formula & space group & system & functional & result \\
\hline
BN & F-43m & under biaxial strain of +1.5% in the (001) plane & PBE+D3 & E(ε) − E(0) 6.918 meV per atom; mean biaxial stress (tension positive) 12.65 GPa \\
GeSi$_2$O$_6$ & C222 & under biaxial strain of -3% in the (001) plane & rigid-ion Morse (force field) & E(ε) − E(0) 11.27 meV per atom; mean biaxial stress (tension positive) -4.083 GPa \\
zinc-blende BP & - & +3% biaxial strain parallel to (001), zero out-of-plane strain & PET-OMat-S (machine-learned potential) & E(ε) − E(0) 23.55 meV per atom; mean biaxial stress (tension positive) 10.14 GPa \\
Bi$_3$Se$_4$Br & C2/m & uniaxial strain ∥ [010]: -1.6% & GFN1-xTB (tight binding) & E(ε) − E(0) 1.329 meV per atom; uniaxial stress σ (positive in tension) -1.068 GPa \\
Mo & Im-3m & +0.75% shear strain between [110] and [001] & SevenNet-l3i5 (machine-learned potential) & E(ε) − E(0) 0.045 meV per atom; τ$_{shear}$ 0.121 GPa \\
Si2GeSn & P-4m2 & -1.5% biaxial strain in the (001) plane & PET-OMat-S (machine-learned potential) & E(ε) − E(0) 3.760 meV per atom; mean biaxial stress (tension positive) -1.652 GPa \\
rutile TiO2 & P42/mnm & +3% biaxial strain in the (110) plane, other dimensions held & Buckingham (force field) & E(ε) − E(0) 31.67 meV per atom; mean biaxial stress (tension positive) 15.38 GPa \\
B3 BeS & - & uniaxial strain ∥ [111]: +1.5% & MS2 & E(ε) − E(0) 1.998 meV per atom; uniaxial stress σ (positive in tension) 3.071 GPa \\
B3 AlP & - & under biaxial strain of +2% in the (001) plane & PET-MAD-S 1.6 (machine-learned potential) & E(ε) − E(0) 6.155 meV per atom; mean biaxial stress (tension positive) 2.342 GPa \\
ZnSe & - & +2% axial strain along [111] at fixed cross-section & MACE-MPA-0 (machine-learned potential) & E(ε) − E(0) 3.102 meV per atom; uniaxial stress σ (positive in tension) 2.062 GPa \\
Cd$_2$Sb$_2$Te$_5$ & P-3m1 & uniaxial strain ∥ [11-20]: +0.75% & LDA & E(ε) − E(0) 0.172 meV per atom; uniaxial stress σ (positive in tension) 0.337 GPa \\
Ba3ZrTi2O9 & P4mm & +1.2% uniaxial strain along [100] & PET-OMat-S (machine-learned potential) & E(ε) − E(0) 1.076 meV per atom; uniaxial stress σ (positive in tension) 2.128 GPa \\
half-Heusler ScNiSb & F-43m & uniaxial strain ∥ [001]: +2.4% & LDA & E(ε) − E(0) 6.145 meV per atom; uniaxial stress σ (positive in tension) 4.526 GPa \\
3C-SiC & F-43m & -3.6% biaxial strain in the (001) plane, other dimensions held & PET-OMAD-S (machine-learned potential) & E(ε) − E(0) 45.53 meV per atom; mean biaxial stress (tension positive) -21.04 GPa \\
Al & - & under biaxial strain of +0.8% in the (111) plane & EAM (force field) & E(ε) − E(0) 0.822 meV per atom; mean biaxial stress (tension positive) 0.993 GPa \\
calcite-type SrCO$_3$ & R-3c & uniaxial strain ∥ [1-100]: +3% & r²SCAN & E(ε) − E(0) 2.239 meV per atom; uniaxial stress σ (positive in tension) 1.770 GPa \\
bcc Ta & - & under biaxial strain of -1.5% in the (001) plane & EAM (force field) & E(ε) − E(0) 5.641 meV per atom; mean biaxial stress (tension positive) -3.287 GPa \\
Ge$_5$Si & P3m1 & +2.25% biaxial strain parallel to (11-20), zero out-of-plane strain & GGA-PBEsol & E(ε) − E(0) 11.95 meV per atom; mean biaxial stress (tension positive) 3.571 GPa \\
sphalerite-type CdSe & - & under biaxial strain of -0.5% in the (001) plane & bond-order (force field) & E(ε) − E(0) 0.358 meV per atom; mean biaxial stress (tension positive) -0.347 GPa \\
α-LiAlO$_2$ & R-3m & uniaxial strain ∥ [0001]: -4.5% & GGA-PBEsol & E(ε) − E(0) 13.66 meV per atom; uniaxial stress σ (positive in tension) -12.18 GPa \\
α-quartz SiO$_2$ & P3$_1$21 & under biaxial strain of -1% in the (0001) plane & non-SCC DFTB (tight binding) & E(ε) − E(0) 0.583 meV per atom; mean biaxial stress (tension positive) -0.784 GPa \\
AlBN2 & P-4m2 & +4.5% biaxial strain in the (001) plane, other dimensions held & GGA-PBEsol & E(ε) − E(0) 55.79 meV per atom; mean biaxial stress (tension positive) 22.59 GPa \\
2H-ZnS & - & +1.5% biaxial strain parallel to (0001), zero out-of-plane strain & GGA-PBE & E(ε) − E(0) 4.455 meV per atom; mean biaxial stress (tension positive) 2.336 GPa \\
ordered Cd$_{0.5}$Zn$_{0.5}$S & P-4m2 & under biaxial strain of -2.4% in the (001) plane & PET-OMAD-S+D3(BJ) (machine-learned potential) & E(ε) − E(0) 5.164 meV per atom; mean biaxial stress (tension positive) -1.664 GPa \\
spinel ZnGa$_2$O$_4$ & - & +3% axial strain along [111] at fixed cross-section & GGA-PBEsol & E(ε) − E(0) 8.368 meV per atom; uniaxial stress σ (positive in tension) 9.637 GPa \\
rock-salt BaSe & Fm-3m & +2% biaxial strain in the (001) plane & GGA-PBE & E(ε) − E(0) 7.591 meV per atom; mean biaxial stress (tension positive) 1.521 GPa \\
antifluorite Rb$_2$Se & - & +2.4% biaxial strain parallel to (001), zero out-of-plane strain & GGA-PBEsol & E(ε) − E(0) 5.150 meV per atom; mean biaxial stress (tension positive) 0.797 GPa \\
loellingite FeAs$_2$ & - & uniaxial strain ∥ [100]: +3% & r²SCAN & E(ε) − E(0) 11.85 meV per atom; uniaxial stress σ (positive in tension) 8.462 GPa \\
CdO & Fm-3m & under biaxial strain of +1.5% in the (111) plane & r²SCAN & E(ε) − E(0) 3.828 meV per atom; mean biaxial stress (tension positive) 3.100 GPa \\
Pd & Fm-3m & +1.5% biaxial strain in the (001) plane & MEAM (force field) & E(ε) − E(0) 2.718 meV per atom; mean biaxial stress (tension positive) 1.893 GPa \\
NaTlO$_2$ & R-3m & under biaxial strain of -3% in the (0001) plane & PET-MAD-S 1.6 (machine-learned potential) & E(ε) − E(0) 17.50 meV per atom; mean biaxial stress (tension positive) -7.134 GPa \\
ZnO & - & under biaxial strain of +2.4% in the (0001) plane & Tersoff (force field) & E(ε) − E(0) 9.360 meV per atom; mean biaxial stress (tension positive) 5.282 GPa \\